Crystal & Space group & System & Method & Remark & Result \\
\hline
HfW on top of Al$_2$O$_3$ & - & - & r²SCAN with HSE06 band edges & a learned potential made the glass; doubtful & hole barrier 4.579 eV \\
hexagonal Fe$_2$Ga$_2$S$_5$ (iron gallium sulfide) & P6$_3$/mmc & freestanding sheet, 1 layer & SevenNet-l3i5 (machine-learned potential) & not the ground state; doubtful: it includes the strain energy of another functional's geometry & formation energy -0.46 eV/atom \\